Computed values

In the lab, CrO2 (P42/mnm) shows a Sommerfeld coefficient of 2.499 mJ/(mol K²) (fit including T^3/2 magnon term, specific heat) and a density of 4.9 g/cm³. r2SCAN+U predicts that orthorhombic CrO2 (chromium(IV) oxide) (Pnma) has an energy above hull (E_hull) of 76 meV per atom, an electronic DOS g(EF) of 0.14 per eV per atom, a γ_bare of 0.99 mJ/(mol K²) and a calculated density of 4.47 g cm⁻³.
Experimentally, InP (F-43m) has a heat capacity of 44.52 J/(mol K) (273.2 K). r2SCAN predicts that rocksalt indium monophosphide (InP) (Fm-3m) has an isochoric heat capacity CV at T = 50 K of 18.6 J/(mol K), an isochoric heat capacity CV at T = 100 K of 35.0 J/(mol K), an isochoric heat capacity CV at T = 200 K of 45.0 J/(mol K), an isochoric heat capacity CV at T = 298 K of 47.6 J/(mol K), an isochoric heat capacity CV at T = 600 K of 49.2 J/(mol K) and an isochoric heat capacity CV at T = 1000 K of 49.6 J/(mol K).
In the lab, KReO4 (I41/a) shows a heat capacity of 122.6 J/(mol K) (298 K). r2SCAN predicts that scheelite-type potassium tetraoxorhenate(VII) (KReO4) has an isochoric heat capacity CV at T = 50 K of 38.4 J/(mol K), an isochoric heat capacity CV at T = 100 K of 68.4 J/(mol K), an isochoric heat capacity CV at T = 200 K of 98.4 J/(mol K), an isochoric heat capacity CV at T = 298 K of 113.4 J/(mol K), an isochoric heat capacity CV at T = 600 K of 135.6 J/(mol K) and an isochoric heat capacity CV at T = 1000 K of 144.0 J/(mol K).
r2SCAN+rVV10 predicts that Ca5MnSe6 (C2/m) has an isochoric heat capacity CV at T = 50 K of 96 J/(mol K), an isochoric heat capacity CV at T = 100 K of 205 J/(mol K), an isochoric heat capacity CV at T = 200 K of 270 J/(mol K), an isochoric heat capacity CV at T = 298 K of 286 J/(mol K), an isochoric heat capacity CV at T = 600 K of 295 J/(mol K) and an isochoric heat capacity CV at T = 1000 K of 298 J/(mol K).
r2SCAN+rVV10 gives a-Ta0.7La0.3Ox (remark: a learned potential made the glass) a vibrational entropy at room temperature of 2.61 k_B per atom and a zero-point energy of 67.2 meV per atom.
r2SCAN+rVV10 gives a-La0.6Ta0.4Ox (remark: a learned potential made the glass) a vibrational entropy at room temperature of 2.85 k_B per atom and a zero-point energy of 60.2 meV per atom.
r2SCAN predicts that monoclinic Fe3Ni2Pt2 (C2/m) has an energy above hull (E_hull) of 69 meV per atom, a cohesive energy (E_coh) of 5.14 eV/atom, an electronic DOS g(EF) of 0.63 per eV per atom, a γ_bare of 10.36 mJ/(mol K²), a calculated density of 12.59 g cm⁻³ and a DFT+SOC formation energy of -0.186 eV/atom.
r2SCAN+rVV10 predicts that cubic GdTe (gadolinium monotelluride) (Fm-3m) has an isochoric heat capacity CV at T = 50 K of 26.6 J/(mol K), an isochoric heat capacity CV at T = 100 K of 41.2 J/(mol K), an isochoric heat capacity CV at T = 200 K of 47.4 J/(mol K), an isochoric heat capacity CV at T = 298 K of 48.8 J/(mol K), an isochoric heat capacity CV at T = 600 K of 49.6 J/(mol K) and an isochoric heat capacity CV at T = 1000 K of 49.8 J/(mol K).